First-principles data

Crystal  Space group  Case  measured  Theory  Remark  Result
Co-Pt-Ni compound Co₂Pt₂Ni₃  R3̄m  -  -  GGA-PBEsol  -  magnetization M 0.85 μB per atom
Fe-Rh-Ir compound Fe₂RhIr₉  P4/mmm  -  -  r²SCAN  -  plasma energy 3.90 eV; rms electron group velocity at EF 3.02 ×10⁵ m/s; λ × ρ0 11.1 ×10⁻¹⁶ Ω m²; smallest intraband plasma frequency 3.49 eV; highest plasma frequency ωp in any direction 4.10 eV; ρλ product along the best axis 10.1 ×10⁻¹⁶ Ω m²
monoclinic HfO2  P21/c  O vacancy, site 4e at 0.43 0.17 0.66  -  HSE  further charges may be stable  transition level ε(-/2-) measured from the VBM 5.63 eV; transition level ε(-/2-) measured down from the CBM 0.09 eV
Ca₃Pt₂Rh₂Ge₄ (calcium platinum rhodium germanide)  Immm  neutral missing Ge atom (3-fold site), supercell of 33 atoms  -  GGA-PBEsol  -  average DOS within approximately ±0.4 eV of the Fermi level 0.419 states/eV per atom
Hf-Os compound HfOs  Pm3̄m  electrons in the conduction band  -  HSE06 with spin–orbit coupling  -  900 K Seebeck coefficient when doped to 1e+18 carriers per cubic centimeter 18 μV K⁻¹; 900 K Seebeck coefficient when doped to 1e+19 carriers per cubic centimeter 18 μV K⁻¹; 900 K Seebeck coefficient when doped to 1e+20 carriers per cubic centimeter 17 μV K⁻¹; 900 K Seebeck coefficient when doped to 1e+21 carriers per cubic centimeter 8 μV K⁻¹
Ga₃SbAs₂  I4̄m2  -  -  PET-OMat-S+D3(BJ) (machine-learned potential)  without LO-TO splitting  highest Γ-point phonon frequency 251 cm-1
ZnSb₄(NH₃)₆S₇  P1̄  -  -  r2SCAN+rVV10  -  volume per atom 13.7 A^3/atom
AuSnAs  C2  (110) surface, ending in half a plane of Sn over As and, on the other side, ending in half a plane of Sn over Au  -  r2SCAN+rVV10  -  mean surface excess energy per unit area 0.91 J/m^2; average isotropic surface stress (positive = tensile) 0.4 N/m
Ti-Pd compound Ti₃Pd₄  R3̄  neutral missing Ti atom, supercell of 28 atoms  -  WC  -  average DOS within approximately ±0.4 eV of the Fermi level 1.095 states/eV per atom
RuO₂F  Pnna  -  -  r²SCAN  -  elastic constant C44 29.6 GPa; elastic constant C55 30.9 GPa; elastic constant C66 12.6 GPa
Ca₂MgRh₄Sb₃ (calcium magnesium rhodium antimonide)  P4̄m2  -  -  r²SCAN  -  ⟨V_Bader⟩(Ca) 14.2 Å3; ⟨V_Bader⟩(Mg) 6.2 Å3; ⟨V_Bader⟩(Rh) 24.2 Å3; ⟨V_Bader⟩(Sb) 24.7 Å3
PbSn2Te3  Immm  (100) surface, 11.2 Å film  -  r2SCAN+rVV10+SOC  doubtful: it includes the strain energy of another functional's geometry  E_surf 0.44 J/m^2
Sr2CuNiCoFeN4  P4mm  -  -  r²SCAN  -  E_f -0.38 eV atom⁻¹
In₂Al₂P₃Sb  R3m  -1% equibiaxial strain in (112̄0)  -  r²SCAN  -  calculated minimum direct band gap 0.868 eV
ZrTa2Rh9  P-3m1  +2% uniaxial strain along [11-20]  -  optB86b-vdW  -  calculated Eg 0.00 eV
PdSe₂O₅  C2/c  Mn atom occupying a Pd lattice site  -  r2SCAN+rVV10 with HSE06 band edges  -  number of unpaired electrons in the +1 charge state 4; number of unpaired electrons in the 0 charge state 5
Ba₂La₂Cu₂Fe₂O₁₁  P4mm  -  -  r2SCAN+U  -  ρ × λ (worst axis) 731 ×10⁻¹⁶ Ω m²; transport spin polarization Pt 100 %
CaPdPtSi₂ (calcium palladium platinum silicide)  I4̄m2  -  -  r²SCAN  -  volume per atom 17.4 A^3/atom
MgCdSi₂P₄  I4̄  As atom occupying a Si lattice site  -  r2SCAN, against HSE06's band edges  -  EC − ED 0.49 eV; acceptor CTL w.r.t. VBM 2.05 eV; deepest defect level measured from the nearest band edge 0.49 eV; defect-related photoluminescence (PL) peak energy 1.40 eV; classical capture barrier 2.24 eV
HfAuCuZn  F-43m  -  -  HSE  -  average DOS within approximately ±0.2 eV of the Fermi level 0.266 states/eV per atom; mean carrier speed at the Fermi energy 7.003 10⁵ m/s; Hill shear modulus 32.60 GPa; modulus of elasticity (Hill average) 90.73 GPa; elastic tensor component C11 156.8 GPa; elastic tensor component C12 130.4 GPa
Sc-Rh-Cu-Ga compound Sc₂RhCuGa₄  Amm2  -  -  r²SCAN  -  Drude plasma frequency 3.9 eV; Fermi velocity vF (rms) 0.49 ×10⁶ m/s; spin-summed density of states at the Fermi energy 0.38 per eV per atom; electron-phonon interaction constant λel-ph 0.35; transport electron-phonon coupling constant 0.38; median phonon energy weighted by α_tr²F(ω)/ω 16 meV
FeAlO₃ (iron aluminum oxide)  R3c  -  FeAlO3 (orthorhombic, Pna21): saturation moment per atom = 0.08 μB (powder, approximate, spontaneous magnetization per Fe)  r2SCAN+U  -  magnetization M 0.00 μB per atom
Y-Mg-Au compound YMg₅Au₂  Immm  -  -  r²SCAN  -  principal component of the electric field gradient at the yttrium site 8.89 ×10²¹ V/m²; η of the EFG at Y 0.03
CuAlBr4  P-42c  at 300 K  -  r2SCAN+rVV10  -  size of cubic forces relative to harmonic forces in per cent for classical thermal motion 22; four-phonon share of heat-carrying phonon scattering in per cent 24; off-diagonal contribution to lattice thermal conductivity in percent 14
Rb₃Mn₂F₇ (rubidium manganese fluoride)  I4/mmm  -  -  r2SCAN+U shifted to the HSE06 gap  -  photon energy at which the direct absorption coefficient reaches 1 μm⁻¹ 6.72 eV; calculated blueshift of the absorption onset from the bandgap 1.55 eV; photon energy at which the direct absorption coefficient reaches 10 μm⁻¹ 7.71 eV; α at 589 nm (direct transitions only) 0.00 per μm; theoretical maximum power conversion efficiency of a 0.5 μm thick solar cell from direct absorption 0.0 %
Co2PaO6  P-31m  -  -  r2SCAN+U  -  calculated Eg 0.13 eV
CdP₂ (cadmium phosphide)  Pna2₁  (100) facet, terminated by Cd over P, from the bulk band edges  -  r²SCAN  -  surface electron affinity (EA) 3.17 eV
Y-Ni-Ga compound Y₂NiGa₂  C2/m  -  -  r²SCAN  -  Y 4d electron count per atom (filled states) 2.0; occupied Y 4d band centre relative to EF -1.94 eV; Ni 3d electron count per atom (filled states) 8.8; occupied Ni 3d band centre relative to EF -1.78 eV; Ga 4s electron count per atom (filled states) 1.2; occupied Ga 4s band centre relative to EF -6.34 eV
Sr-Pd-Pt-Sn compound Sr₂PdPt₄Sn₃  P4̄m2  -  -  r²SCAN  -  interband contribution to ε2 at 0.5 eV 76; interband contribution to ε2 at 0.75 eV 35; interband contribution to ε2 at 1 eV 25; interband contribution to ε2 at 1.25 eV 21; interband contribution to ε2 at 1.5 eV 17; interband contribution to ε2 at 2 eV 13
siliceous ferrierite (SiO₂)  Immm  -  SiO2 (hexagonal, P3121): band gap = 8.9 eV (direct)  HSE  -  calculated Eg 7.48 eV
CrMn₂InN (chromium manganese indium nitride)  P4/mmm  -  -  r²SCAN  -  maximum local spin magnetic moment μ_spin within a sphere 3.20 Bohr magnetons
CdGe₂ZnO₄  Cmmm  -  -  LDA  -  average DOS within approximately ±0.2 eV of the Fermi level 0.073 states/eV per atom